DFT results

## TaNbCo2(010) slab in P2_1/m, No. 11, t_film = 7.8 Å
PBEsol results
density of states within about 0.2 eV of the Fermi level: 0.982 states/eV per atom

## MnPd2Pt5 in I4/mmm, No. 139
r²SCAN results
elastic constant (C11): 296 GPa
elastic constant (C12): 206 GPa
elastic constant (C13): 180 GPa
elastic constant (C33): 295 GPa
elastic constant (C44): 92.0 GPa
elastic constant (C66): 110 GPa

## Al32SbN31 in P-43m
r²SCAN results
net magnetic moment: 0.0 μB per atom

## BaSiN2 in I-42d, +1.6% biaxial strain in the (110) plane
PBEsol results
lowest optical phonon at the zone centre (negative if imaginary): 60.95 cm⁻¹
mean electronic relative permittivity: 6.200
long-wavelength refractive index (mean over directions): 2.490

## InSbS3 in C2/m, No. 12, two-dimensional (2D) nanosheet, 1 ML
rVV10 results
cleavage energy: 0.3 J/m²

## Ir6Zn3AlGa2 in Immm
HSE06 results
volume: 14 Å³ per atom

## Mg3Y2 in P4/mmm, No. 123, neutral vacancy on the Mg sublattice (V_{Mg}) (site 3 of 4), 40-atom supercell
r²SCAN results
density of states within about 0.4 eV of the Fermi level: 0.823 states/eV per atom

## Ca3VN3(110) slab in Cmcm, No. 63, outermost layer Ca, subsurface N and Ca, from the bulk band edges
r²SCAN results
surface ionization energy: 2.2 eV

## Hf2NbGa in P4/mmm, No. 123
r²SCAN results
plasma frequency: 4.71 eV
rms Fermi velocity: 4.16 ×10⁵ m/s
resistivity times mean free path: 9.69 ×10⁻¹⁶ Ω m²
lowest plasma frequency: 2.94 eV
highest plasma frequency: 5.39 eV
resistivity times mean free path along best axis: 7.59 ×10⁻¹⁶ Ω m²

## Zn3TeS2 in Cmc2_1, No. 36
LDA results
mean electron effective mass: 0.13 electron masses

## La2Pt3InSn4 in P-4m2
r²SCAN results
unscreened plasma energy of free electrons: 4.27 eV
least unscreened plasma energy over polarisations: 2.84 eV
lowest plasmon: 13.03 eV
sunlight absorbed by an opaque piece: 45 %
daylight through a 10 nm film: 24 %
width of hyperbolic range: 0.00 eV

## Sc4N3 in R-3m, No. 166
r²SCAN results
resistivity at 300 K of a square wire 8 nm wide in r2SCAN, with any correction for spin-orbit coupling: 34.8 μΩ cm
Drude lifetime of the electrons at 300 K in r2SCAN, with any correction for spin-orbit coupling: 25.7 fs
phonon-limited resistivity at 77 K by Ziman's formula: 0.90 μΩ cm
plasma energy in r2SCAN, with any correction for spin-orbit coupling: 2.87 eV
rise of the phonon-limited resistivity with temperature at 300 K in r2SCAN, with any correction for spin-orbit coupling: 0.491 % per K
ratio of the highest to the lowest resistivity by direction in r2SCAN, with any correction for spin-orbit coupling: 6.18

## HfTi3N4 in Pm-3m, No. 221, H interstitial (H_{i})
r²SCAN results
binding energy of one added H atom: -1.89 eV
volume that one added H atom takes up: 4.9 Å³
change of the cell's net moment with one H atom added: 0.00 μB

## Sc2Ti5B8C3 in P-3m1, No. 164
r2SCAN+rVV10 results
density: 4.38 g/cm³
energy above competing phases: 3 meV/atom
cohesive energy: 6.94 eV/atom
states at Fermi level: 0.20 per eV per atom

## RuRhPt in Pmmn, No. 59
r²SCAN results
interband ε2 (3 eV): 18
interband ε2 (5 eV): 4.2

## Fe2As3 in R-3c, No. 167
r²SCAN results
electrons per atom (filled shells, Fe 3d): 6.9
band centre from the Fermi level (filled shells, Fe 3d): -2.63 eV
electrons per atom (filled shells, As 4s): 1.7
band centre from the Fermi level (filled shells, As 4s): -11.43 eV
electrons per atom (filled shells, As 4p): 3.5
band centre from the Fermi level (filled shells, As 4p): -3.78 eV

## TaMo2S2Se4 in P3m1, No. 156
SevenNet-l3i5 (machine-learned potential) results
remark: doubtful: it includes the strain energy of another functional's geometry
formation energy: -0.8 eV per atom

## Ba2AgAu3In4 in P-4m2
r²SCAN results
states at the Fermi level per eV per atom of its element (Ba 5d): 0.78
states at the Fermi level per eV per atom of its element (Ag 4d): 0.065
states at the Fermi level per eV per atom of its element (Au 5d): 0.096
states at the Fermi level per eV per atom of its element (In 5s): 0.057
states at the Fermi level per eV per atom of its element (In 5p): 0.80

## TiTa4Mo in C2/m, No. 12, -1.5% strain applied along the [100] axis
EAM (force field) results
lowest optical phonon at the zone centre (negative if imaginary): 78.48 cm⁻¹

## BaCo2O3 in I4_1/amd, No. 141
r²SCAN results
largest altermagnetic splitting: 0.26 eV
mean altermagnetic splitting: 0.040 eV

## AgAuIn2O4 in P-6m2, No. 187, free holes
r2SCAN+SOC results
remark: The undoped crystal's own electrons and holes change the coefficient by 10 μV/K or more up to 10²⁰ per cm³ at 300 K, up to 10²¹ at 600 K and up to 10²¹ at 900 K, and the second set's often at heavier doping and lower temperature too. Those values hang on the overlap, and on giving electrons and holes the same relaxation time. r2SCAN can close a real gap. HSE06 gives these bands a gap of 0.59 eV
highest power factor over relaxation time (300 K): 26 ×10¹⁰ W/(m K² s)
highest power factor over relaxation time (600 K): 41 ×10¹⁰ W/(m K² s)
highest power factor over relaxation time (900 K): 44 ×10¹⁰ W/(m K² s)

## Ta10Ge6C in P-31m, No. 162
r²SCAN results
interband ε2 (0.5 eV): 73
interband ε2 (0.75 eV): 53
interband ε2 (1 eV): 41
interband ε2 (1.25 eV): 34
interband ε2 (1.5 eV): 27
interband ε2 (2 eV): 24

## MgV3O6 in P1, No. 1
r2SCAN+SOC results
spin magnetisation: 0.52 T

## TlGdS2 in P6_3/mmc, No. 194
r2SCAN+rVV10 results
electron density of states mass: 0.92 m_e
effective density of conduction states at 300 K: 2.2e+19 per cm³
distance to the next conduction band of its spin: 0.19 eV
hole mass: 0.42 m_e
hole density of states mass: 0.45 m_e
effective density of valence states at 300 K: 7.7e+18 per cm³